We ran PET-OMat-S (machine-learned potential) on SrZrPd2Sb2 [#160] and found that its conventional cell volume (hexagonal axes, Z = 3) is 449.6 Å³. When Ra4Nb3VO12 [#229] is calculated with r2SCAN+U, the unit cell volume (Z = 2) is 568.8 Å³. We ran r²SCAN on Ti2VIr [#123] and found that its unit cell volume (Z = 1) is 59.88 Å³. We ran SevenNet-0 (machine-learned potential) on La2YAlO6 [R-3] and found that its volume of the conventional unit cell (hexagonal axes, 30 atoms) is 402.7 Å³. We ran HSE on LaBO3 [Pnma] and found that its volume of the unit cell (Z = 4) is 247.4 Å³. We ran GGA-PBEsol on IrCoAl2 [P4/mmm] and found that its volume of the unit cell (4 atoms) is 49.34 Å³. When Sr2HfTiO6 [#123] is calculated with GGA-PBEsol, the volume of the unit cell (10 atoms) is 127.8 Å³. When RbNaMg2As2 [#99] is calculated with optB88-vdW, the unit cell volume is 160.8 Å³ and the number of formula units Z is 1. We ran HISS on Ga4AlAs3Sb2 [#160] and found that its unit cell volume (hexagonal axes) is 743.4 Å³ and its number of atoms in the cell is 30. We ran r2SCAN+rVV10 on InHfPSe6 [P21/m] and found that its unit cell volume is 1932 Å³ and its number of atoms in the cell is 72. When LaBiAl2O6 [#44] is calculated with HSE, the volume of the conventional unit cell (Z = 2) is 218.6 Å³. When B2 YMg [Pm-3m] is calculated with GGA-PBE, the volume of the conventional unit cell is 54.82 Å³ and the number of formula units Z is 1. When MnZn7 [Fm-3m] is calculated with r²SCAN, the conventional cell volume is 445.8 Å³, the number of formula units Z is 4 and the volume per atom is 13.93 Å³. We ran GGA-PBEsol on PtNi3Si4 [#6] and found that its conventional cell volume (8 atoms) is 100.9 Å³ and its volume per atom is 12.61 Å³. When C10H6Se2 [#2] is calculated with r2SCAN+D3(BJ)-ATM, the volume of the unit cell is 424.3 Å³ and the number of formula units Z is 2. When RbTlCl2 [#225] is calculated with r2SCAN+rVV10, the unit cell volume is 452.3 Å³ and the number of formula units Z is 4. We ran LAK on Bi3O4Br [P4/mmm] and found that its unit cell volume is 152.7 Å³ and its number of formula units Z is 1. We ran PET-OMat-S (machine-learned potential) on Ru2PdNiSiGe3 [Cm] and found that its unit-cell volume (32 atoms) is 472.0 Å³ and its volume per atom is 14.75 Å³. When Ni3In4 [#139] is calculated with GGA-PBEsol, the unit-cell volume is 228.0 Å³ and the number of formula units Z is 2. We ran PET-OMAD-S (machine-learned potential) on Zr2N2Se [P63/mmc] and found that its unit cell volume (10 atoms) is 149.5 Å³ and its volume per atom is 14.95 Å³. We ran GGA-PBEsol on PbZrO2Se [#123] and found that its unit cell volume is 92.91 Å³, its number of atoms in the cell is 5 and its volume per atom is 18.58 Å³. We ran r²SCAN on pyrochlore Tl2Pt2O7 and found that its volume of the unit cell (88 atoms) is 1058 Å³ and its volume per atom is 12.02 Å³. When Be5MgS4Te2 [#156] is calculated with MACE-MPA-0 (machine-learned potential), the conventional cell volume is 225.7 Å³, the number of formula units Z is 1 and the volume per atom is 18.81 Å³. When AgInSn2S6 [#162] is calculated with HSE, the cell volume V is 233.5 Å³ and the number of atoms in the cell is 10.